DFT results

tetragonal Rb2CuHgF6 in #139 | HSE | largest magnitude of the magnetisation integrated over one Cu-centred atomic sphere: 0.81 μ_B
hexagonal LaRu in #194 | r²SCAN | abs(CQ) for Ru: 61.8 MHz | highest pure quadrupole resonance frequency of ruthenium: 18.5 MHz
orthorhombic MoNiRh2 in #59 | r²SCAN | average Bader volume of Mo: 12.6 Å3 | average Bader volume of Ni: 10.9 Å3 | average Bader volume of Rh: 14.8 Å3
orthorhombic Ba2Au3In5 in #72 | r²SCAN | Ba 5d partial density of states at the Fermi level per eV per Ba atom: 0.63 | Au 5d partial density of states at the Fermi level per eV per Au atom: 0.096 | In 5s partial density of states at the Fermi level per eV per In atom: 0.064 | In 5p partial density of states at the Fermi level per eV per In atom: 0.54
tetragonal BaRuAs in #129, (001)-plane biaxial strain: +2% | HSE (remark: without LO-TO splitting) | highest Γ-point phonon frequency: 261 1/cm
Fe3Al4 in I4/mmm | r2SCAN+DMFT at 600 K with a fixed double counting | smaller of the magnetic-ion shares of the valence and conduction band edge states in DMFT, taken as 0 when no gap exists or a wide band sets it: 0.00 %
orthorhombic K2NaLiTe2 in #72 | r2SCAN+rVV10 | computed spin-orbit-corrected direct band-gap energy: 2.60 eV
trigonal Ni2RhIr2 in #164 | r²SCAN | mean net atomic charge of Ni from Bader analysis: 0.15 e | mean net atomic charge of Rh from Bader analysis: 0.08 e | mean net atomic charge of Ir from Bader analysis: -0.19 e
orthorhombic InGe3N5 in #33 | r²SCAN | average volume per atom: 13 Å³/atom
trigonal Sn2GeSe6 in #164 | vdW-DF3-opt1 | ΔHf: -0.2 eV per atom
orthorhombic CaHfO3 (calcium hafnate) in #74 | r²SCAN | electron effective mass along a: 0.48 m0 | electron effective mass along c: 0.58 m0 | electron m* (∥ b): 1.6 m0
tetragonal In2AlSb3 in #119, substitutional Si on the Al site, optimal growth conditions for forming the defect | r2SCAN+rVV10 with HSE06 band edges | energy of defect formation with the Fermi level at the gap centre: 0.89 eV